| formula | symmetry | system | theory | remark | result |
|---|---|---|---|---|---|
| Sc3Rh2Au | P-3m1 | - | BLYP | - | density of states within about 0.4 eV of the Fermi level 0.630 states/eV per atom |
| MoNbS₄ | - | nanosheet | DFT (PBEsol) | - | density of states within about 0.4 eV of the Fermi level 0.455 states/eV per atom |
| Hg₅AgScZr | Amm2 | - | DFT (PBEsol) | - | density of states within about 0.4 eV of the Fermi level 0.579 states/eV per atom; energy of mixing from ZrScHg6 and ZrScAg6 in the P-6m2 structure -12.87 meV/atom |
| MoW₂NbSe₈ | Pmm2 | neutral selenium-on-tungsten antisite (site 1 of 2), 24 atoms/cell | PBE+D3(BJ) | - | density of states within about 0.4 eV of the Fermi level 0.243 states/eV per atom |
| Ba2SrHg3 | P-3m1 | - | DFT-LDA | - | density of states within about 0.4 eV of the Fermi level 0.676 states/eV per atom; energy of mixing from SrHg and BaHg in the Pm-3m structure 3.410 meV/atom |
| ordered Zr₀.₅Ti₀.₅N | P4/mmm | superlattice period 1 + 1 | DFT (PBEsol) | - | density of states within about 0.4 eV of the Fermi level 0.407 states/eV per atom; Drude plasma energy (mean over directions) 7.840 eV; Drude plasma energy (in the basal plane) 7.826 eV; Drude plasma energy (along c) 7.869 eV; resistivity times mean free path, ρλ (mean over directions) 6.375 10⁻¹⁶ Ω m²; resistivity times mean free path, ρλ (in the basal plane) 6.441 10⁻¹⁶ Ω m² |
| rock-salt TiN | - | - | DFT-LDA | - | density of states within about 0.4 eV of the Fermi level 0.385 states/eV per atom |
| AgIr | P4/mmm | - | r2SCAN meta-GGA | - | density of states within about 0.4 eV of the Fermi level 0.930 states/eV per atom; spin polarisation near the Fermi level -29.22 %; largest spin moment on one atom 0.931 μB |
| L12 Pt3In | Pm-3m | Ga substituting for In, 1 in 8 | DFT (PBEsol) | - | density of states within about 0.4 eV of the Fermi level 0.651 states/eV per atom |
| NiCoLaGe₂ | P4/nmm | superlattice period 1 + 1 | DFT-LDA | - | density of states within about 0.4 eV of the Fermi level 0.872 states/eV per atom; spin polarisation near the Fermi level 2.85 %; largest spin moment on one atom 0.404 μB |
| PdNiPt₂Ge₄ | Pm | superlattice period 1 + 1 | r²SCAN+rVV10 | - | density of states within about 0.4 eV of the Fermi level 0.300 states/eV per atom |
| HfVO4 | Pc | +1% biaxial strain in the (001) plane | DFT (PBEsol) | - | density of states within about 0.4 eV of the Fermi level 0.358 states/eV per atom; spin polarisation near the Fermi level 97.75 %; largest spin moment on one atom 0.766 μB; energy relative to the unstrained cell 2.168 meV/atom; mean in-plane stress, positive in tension 3.570 GPa |
| Al | Fm3̄m | - | DFT-LDA | - | density of states within about 0.4 eV of the Fermi level 0.402 states/eV per atom |
| fluorite-type NiSi₂ | - | - | DFT (PBEsol) | - | density of states within about 0.4 eV of the Fermi level 0.269 states/eV per atom; highest zone-centre vibration of the computed cell 409.3 cm⁻¹ |
| AlB2-type HfB₂ | - | - | r2SCAN meta-GGA | - | density of states within about 0.4 eV of the Fermi level 0.085 states/eV per atom |
| Fe₃Mo | P6₃/mmc | - | r2SCAN meta-GGA | doubtful | density of states within about 0.4 eV of the Fermi level 1.073 states/eV per atom; spin polarisation near the Fermi level -56.08 %; largest spin moment on one atom 1.656 μB |